First-principles data

| crystal | space group | case | method | remark | transition level above valence band (+4/+3) [eV] | transition level below conduction band (+4/+3) [eV] | transition level above valence band (+3/0) [eV] | transition level below conduction band (+3/0) [eV] | transition level above valence band (0/-1) [eV] | transition level below conduction band (0/-1) [eV] |
|---|---|---|---|---|---|---|---|---|---|---|
| Dy2O3 | P-3m1 | C on O's site, site 1a at 0 0 0 | r2SCAN with HSE06 band edges | further charges may be stable; 4f levels left out | 2.29 | 3.46 | 2.51 | 3.24 | 2.75 | 2.99 |